Simulation summary

Crystal, Space group, Functional, Result
GdYCu2O4, R-3m, r²SCAN, unit cell volume (hexagonal axes) 375.8 Å³; number of formula units Z 3
cubic Y-Ga-Ag compound Y2GaAg, Fm-3m, r2SCAN+SOC, unit-cell volume 374.9 Å³; number of formula units Z 4